Computed values

Mo<sub>2</sub>CaO<sub>7</sub> (space group P2<sub>1</sub>, No. 4) by r²SCAN (remark: signs depend on the cell's orientation) -> piezoelectric stress coefficient e<sub>14</sub> -0.01 C m⁻², piezoelectric stress coefficient e<sub>16</sub> 0.15 C m⁻², piezoelectric stress coefficient e<sub>21</sub> 0.12 C m⁻², piezoelectric stress coefficient e<sub>22</sub> 0.04 C m⁻², piezoelectric stress coefficient e<sub>23</sub> 0.19 C m⁻², piezoelectric stress coefficient e<sub>25</sub> 0.00 C m⁻²
SrAg2GeSe2S2 (space group C2) by r²SCAN (remark: signs depend on the cell's orientation) -> piezoelectric stress coefficient e<sub>34</sub> 0.23 C m⁻², piezoelectric stress coefficient e<sub>36</sub> -0.02 C m⁻²
AlCuSeS (space group Cc, No. 9) by r²SCAN (remark: signs depend on the cell's orientation) -> piezoelectric stress coefficient e<sub>31</sub> -0.06 C m⁻², piezoelectric stress coefficient e<sub>32</sub> 0.06 C m⁻², piezoelectric stress coefficient e<sub>33</sub> 0.00 C m⁻², piezoelectric stress coefficient e<sub>35</sub> 0.00 C m⁻²
CoTi<sub>3</sub>Sn<sub>2</sub>P<sub>6</sub>O<sub>24</sub> (space group P1, No. 1) by r2SCAN+U and HSE06 (remark: signs depend on the cell's orientation) -> piezoelectric stress coefficient e<sub>11</sub> 0.00 C m⁻², piezoelectric stress coefficient e<sub>12</sub> 0.03 C m⁻², piezoelectric stress coefficient e<sub>13</sub> 0.01 C m⁻², piezoelectric stress coefficient e<sub>14</sub> -0.01 C m⁻², piezoelectric stress coefficient e<sub>15</sub> -0.26 C m⁻², piezoelectric stress coefficient e<sub>16</sub> 0.04 C m⁻²
IrNiSr<sub>2</sub>O<sub>6</sub> (space group P1, No. 1) by r2SCAN+U and PBEsol+U (remark: signs depend on the cell's orientation) -> piezoelectric stress coefficient e<sub>31</sub> 0.07 C m⁻², piezoelectric stress coefficient e<sub>32</sub> -0.09 C m⁻², piezoelectric stress coefficient e<sub>33</sub> 0.00 C m⁻², piezoelectric stress coefficient e<sub>34</sub> -0.14 C m⁻², piezoelectric stress coefficient e<sub>35</sub> 0.24 C m⁻², piezoelectric stress coefficient e<sub>36</sub> 0.11 C m⁻²
kesterite-type SnZnCu<sub>2</sub>S<sub>4</sub> by r²SCAN (remark: signs depend on the cell's orientation) -> piezoelectric stress coefficient e<sub>14</sub> -0.17 C m⁻², piezoelectric stress coefficient e<sub>15</sub> -0.04 C m⁻², piezoelectric stress coefficient e<sub>31</sub> -0.03 C m⁻², piezoelectric stress coefficient e<sub>36</sub> -0.21 C m⁻²
Hf<sub>3</sub>O<sub>3</sub>N<sub>2</sub> (space group Cm, No. 8) by r²SCAN (remark: signs depend on the cell's orientation) -> piezoelectric stress coefficient e<sub>11</sub> -0.17 C m⁻², piezoelectric stress coefficient e<sub>12</sub> -0.30 C m⁻², piezoelectric stress coefficient e<sub>13</sub> -0.06 C m⁻², piezoelectric stress coefficient e<sub>15</sub> 0.01 C m⁻², piezoelectric stress coefficient e<sub>24</sub> -0.10 C m⁻², piezoelectric stress coefficient e<sub>26</sub> -0.13 C m⁻²
HfAg<sub>2</sub>F<sub>6</sub> (space group P-62m, No. 189) by r²SCAN (remark: signs depend on the cell's orientation) -> piezoelectric stress coefficient e<sub>11</sub> 0.31 C m⁻²
O<sub>2</sub>SnF<sub>5</sub> (space group C2, No. 5) by r2SCAN+rVV10 and HSE06 (remark: signs depend on the cell's orientation) -> piezoelectric stress coefficient e<sub>14</sub> -0.27 C m⁻², piezoelectric stress coefficient e<sub>16</sub> 0.01 C m⁻², piezoelectric stress coefficient e<sub>21</sub> 0.05 C m⁻², piezoelectric stress coefficient e<sub>22</sub> 0.26 C m⁻², piezoelectric stress coefficient e<sub>23</sub> 0.14 C m⁻², piezoelectric stress coefficient e<sub>25</sub> -0.05 C m⁻²
Na2SiO3 (space group Cmc21) by r²SCAN (remark: signs depend on the cell's orientation) -> piezoelectric stress coefficient e<sub>15</sub> 0.11 C m⁻², piezoelectric stress coefficient e<sub>24</sub> 0.11 C m⁻², piezoelectric stress coefficient e<sub>31</sub> 0.14 C m⁻², piezoelectric stress coefficient e<sub>32</sub> 0.18 C m⁻², piezoelectric stress coefficient e<sub>33</sub> -0.56 C m⁻²
W<sub>2</sub>OF<sub>8</sub> (space group P1, No. 1) by r2SCAN+U+rVV10 and HSE06 (remark: signs depend on the cell's orientation) -> piezoelectric stress coefficient e<sub>11</sub> 0.00 C m⁻², piezoelectric stress coefficient e<sub>12</sub> 0.02 C m⁻², piezoelectric stress coefficient e<sub>13</sub> 0.05 C m⁻², piezoelectric stress coefficient e<sub>14</sub> 0.00 C m⁻², piezoelectric stress coefficient e<sub>15</sub> 0.03 C m⁻², piezoelectric stress coefficient e<sub>16</sub> 0.01 C m⁻²
Gd<sub>3</sub>La<sub>5</sub>O<sub>12</sub> (space group P1, No. 1) by r2SCAN and HSE06 (remark: signs depend on the cell's orientation) -> piezoelectric stress coefficient e<sub>11</sub> -0.12 C m⁻², piezoelectric stress coefficient e<sub>12</sub> -0.04 C m⁻², piezoelectric stress coefficient e<sub>13</sub> -0.06 C m⁻², piezoelectric stress coefficient e<sub>14</sub> 0.00 C m⁻², piezoelectric stress coefficient e<sub>15</sub> 0.00 C m⁻², piezoelectric stress coefficient e<sub>16</sub> -0.01 C m⁻²
Au3P11 (space group Cm) by r²SCAN (remark: signs depend on the cell's orientation) -> piezoelectric stress coefficient e<sub>11</sub> -0.14 C m⁻², piezoelectric stress coefficient e<sub>12</sub> 0.08 C m⁻², piezoelectric stress coefficient e<sub>13</sub> 0.00 C m⁻², piezoelectric stress coefficient e<sub>15</sub> 0.16 C m⁻², piezoelectric stress coefficient e<sub>24</sub> -0.01 C m⁻², piezoelectric stress coefficient e<sub>26</sub> 0.00 C m⁻²
Ti<sub>3</sub>Bi<sub>4</sub>O<sub>12</sub> (space group Cc, No. 9) by r²SCAN (remark: signs depend on the cell's orientation) -> piezoelectric stress coefficient e<sub>11</sub> -2.58 C m⁻², piezoelectric stress coefficient e<sub>12</sub> -0.25 C m⁻², piezoelectric stress coefficient e<sub>13</sub> -0.21 C m⁻², piezoelectric stress coefficient e<sub>15</sub> 0.21 C m⁻², piezoelectric stress coefficient e<sub>24</sub> 5.94 C m⁻², piezoelectric stress coefficient e<sub>26</sub> -1.25 C m⁻²
Y3AlSe6 (space group Cmc21) by r2SCAN+rVV10 and r2SCAN (remark: signs depend on the cell's orientation) -> piezoelectric stress coefficient e<sub>15</sub> 0.05 C m⁻², piezoelectric stress coefficient e<sub>24</sub> 0.00 C m⁻², piezoelectric stress coefficient e<sub>31</sub> -0.07 C m⁻², piezoelectric stress coefficient e<sub>32</sub> -0.14 C m⁻², piezoelectric stress coefficient e<sub>33</sub> 0.06 C m⁻²
Ba8In8O19 (space group Cm) by r²SCAN (remark: signs depend on the cell's orientation) -> piezoelectric stress coefficient e<sub>31</sub> 0.09 C m⁻², piezoelectric stress coefficient e<sub>32</sub> -0.44 C m⁻², piezoelectric stress coefficient e<sub>33</sub> -0.14 C m⁻², piezoelectric stress coefficient e<sub>35</sub> 0.18 C m⁻²
InAg<sub>3</sub>F<sub>8</sub> (space group P1, No. 1) by PBEsol+U (remark: signs depend on the cell's orientation) -> piezoelectric stress coefficient e<sub>31</sub> 0.03 C m⁻², piezoelectric stress coefficient e<sub>32</sub> 0.02 C m⁻², piezoelectric stress coefficient e<sub>33</sub> 0.11 C m⁻², piezoelectric stress coefficient e<sub>34</sub> 0.01 C m⁻², piezoelectric stress coefficient e<sub>35</sub> 0.01 C m⁻², piezoelectric stress coefficient e<sub>36</sub> -0.02 C m⁻²
In<sub>3</sub>BiSr<sub>2</sub>O<sub>8</sub> (space group R3m, No. 160) by r²SCAN (remark: signs depend on the cell's orientation) -> piezoelectric stress coefficient e<sub>15</sub> 0.12 C m⁻², piezoelectric stress coefficient e<sub>22</sub> -0.55 C m⁻², piezoelectric stress coefficient e<sub>31</sub> -0.18 C m⁻², piezoelectric stress coefficient e<sub>33</sub> -0.80 C m⁻²
Al<sub>5</sub>P<sub>3</sub>Se<sub>3</sub> (space group Pmm2, No. 25) by r²SCAN (remark: signs depend on the cell's orientation) -> piezoelectric stress coefficient e<sub>15</sub> 0.08 C m⁻², piezoelectric stress coefficient e<sub>24</sub> 0.20 C m⁻², piezoelectric stress coefficient e<sub>31</sub> 0.03 C m⁻², piezoelectric stress coefficient e<sub>32</sub> 0.11 C m⁻², piezoelectric stress coefficient e<sub>33</sub> 0.01 C m⁻²
Cs<sub>2</sub>Hg<sub>3</sub>I<sub>8</sub>·H<sub>2</sub>O (space group Cm, No. 8) by r2SCAN+rVV10 and r2SCAN (remark: signs depend on the cell's orientation) -> piezoelectric stress coefficient e<sub>11</sub> -0.06 C m⁻², piezoelectric stress coefficient e<sub>12</sub> 0.01 C m⁻², piezoelectric stress coefficient e<sub>13</sub> 0.04 C m⁻², piezoelectric stress coefficient e<sub>15</sub> -0.01 C m⁻², piezoelectric stress coefficient e<sub>24</sub> -0.09 C m⁻², piezoelectric stress coefficient e<sub>26</sub> 0.14 C m⁻²
LiBa<sub>4</sub>CuO<sub>10</sub>C<sub>2</sub> (space group I-42m, No. 121) by r²SCAN (remark: signs depend on the cell's orientation) -> piezoelectric stress coefficient e<sub>14</sub> 0.42 C m⁻², piezoelectric stress coefficient e<sub>36</sub> 0.13 C m⁻²
Cd<sub>5</sub>Te<sub>4</sub>S (space group R3m, No. 160) by r2SCAN+rVV10 and r2SCAN (remark: signs depend on the cell's orientation) -> piezoelectric stress coefficient e<sub>15</sub> 0.06 C m⁻², piezoelectric stress coefficient e<sub>22</sub> 0.07 C m⁻², piezoelectric stress coefficient e<sub>31</sub> 0.03 C m⁻², piezoelectric stress coefficient e<sub>33</sub> -0.20 C m⁻²
Zr<sub>6</sub>Li<sub>6</sub>HCl<sub>18</sub> (space group P1, No. 1) by r2SCAN and HSE06 (remark: signs depend on the cell's orientation) -> piezoelectric stress coefficient e<sub>11</sub> -0.05 C m⁻², piezoelectric stress coefficient e<sub>12</sub> 0.06 C m⁻², piezoelectric stress coefficient e<sub>13</sub> -0.07 C m⁻², piezoelectric stress coefficient e<sub>14</sub> 0.02 C m⁻², piezoelectric stress coefficient e<sub>15</sub> -0.04 C m⁻², piezoelectric stress coefficient e<sub>16</sub> 0.14 C m⁻²
BaAgAuGeS4 (space group C2) by r2SCAN+rVV10 and r2SCAN (remark: signs depend on the cell's orientation) -> piezoelectric stress coefficient e<sub>34</sub> 0.06 C m⁻², piezoelectric stress coefficient e<sub>36</sub> 0.14 C m⁻²
AlBiTeO<sub>6</sub> (space group P312, No. 149) by r²SCAN (remark: signs depend on the cell's orientation) -> piezoelectric stress coefficient e<sub>14</sub> 0.08 C m⁻², piezoelectric stress coefficient e<sub>22</sub> 0.04 C m⁻²
AuYTe<sub>2</sub> (space group Cm, No. 8) by r2SCAN+rVV10 and r2SCAN (remark: signs depend on the cell's orientation) -> piezoelectric stress coefficient e<sub>11</sub> 0.83 C m⁻², piezoelectric stress coefficient e<sub>12</sub> 0.14 C m⁻², piezoelectric stress coefficient e<sub>13</sub> 0.12 C m⁻², piezoelectric stress coefficient e<sub>15</sub> 0.11 C m⁻², piezoelectric stress coefficient e<sub>24</sub> -0.54 C m⁻², piezoelectric stress coefficient e<sub>26</sub> 0.29 C m⁻²
CaFeVP<sub>4</sub>O<sub>14</sub> (space group P1, No. 1) by r2SCAN+U and HSE06 (remark: signs depend on the cell's orientation) -> piezoelectric stress coefficient e<sub>31</sub> -0.58 C m⁻², piezoelectric stress coefficient e<sub>32</sub> -0.26 C m⁻², piezoelectric stress coefficient e<sub>33</sub> -0.76 C m⁻², piezoelectric stress coefficient e<sub>34</sub> 0.02 C m⁻², piezoelectric stress coefficient e<sub>35</sub> 0.31 C m⁻², piezoelectric stress coefficient e<sub>36</sub> -0.26 C m⁻²
SrCaZnSbAs (space group Cmc21) by r2SCAN+rVV10 and r2SCAN (remark: signs depend on the cell's orientation) -> piezoelectric stress coefficient e<sub>15</sub> 0.15 C m⁻², piezoelectric stress coefficient e<sub>24</sub> 0.31 C m⁻², piezoelectric stress coefficient e<sub>31</sub> 0.16 C m⁻², piezoelectric stress coefficient e<sub>32</sub> 0.43 C m⁻², piezoelectric stress coefficient e<sub>33</sub> -0.51 C m⁻²
Co<sub>3</sub>Sb<sub>4</sub>O<sub>6</sub>F<sub>6</sub> (space group R3, No. 146) by r2SCAN+U and HSE06 (remark: signs depend on the cell's orientation) -> piezoelectric stress coefficient e<sub>11</sub> 0.10 C m⁻², piezoelectric stress coefficient e<sub>14</sub> -0.06 C m⁻², piezoelectric stress coefficient e<sub>15</sub> -0.32 C m⁻², piezoelectric stress coefficient e<sub>22</sub> 0.44 C m⁻², piezoelectric stress coefficient e<sub>31</sub> -0.23 C m⁻², piezoelectric stress coefficient e<sub>33</sub> 0.50 C m⁻²
Na2ZnGe2S6 (space group Cc) by r²SCAN (remark: signs depend on the cell's orientation) -> piezoelectric stress coefficient e<sub>11</sub> 0.16 C m⁻², piezoelectric stress coefficient e<sub>12</sub> 0.11 C m⁻², piezoelectric stress coefficient e<sub>13</sub> 0.21 C m⁻², piezoelectric stress coefficient e<sub>15</sub> -0.11 C m⁻², piezoelectric stress coefficient e<sub>24</sub> 0.02 C m⁻², piezoelectric stress coefficient e<sub>26</sub> -0.12 C m⁻²
2H-MoSeS (space group P6<sub>3</sub>mc, No. 186) by r2SCAN+rVV10 and r2SCAN (remark: signs depend on the cell's orientation) -> piezoelectric stress coefficient e<sub>15</sub> 0.05 C m⁻², piezoelectric stress coefficient e<sub>31</sub> 0.03 C m⁻², piezoelectric stress coefficient e<sub>33</sub> 0.27 C m⁻²
CaLaMnSnO6 (space group P1) by r2SCAN+U and HSE06 (remark: signs depend on the cell's orientation) -> piezoelectric stress coefficient e<sub>31</sub> 0.02 C m⁻², piezoelectric stress coefficient e<sub>32</sub> -0.05 C m⁻², piezoelectric stress coefficient e<sub>33</sub> 0.00 C m⁻², piezoelectric stress coefficient e<sub>34</sub> 0.00 C m⁻², piezoelectric stress coefficient e<sub>35</sub> -0.17 C m⁻², piezoelectric stress coefficient e<sub>36</sub> -0.07 C m⁻²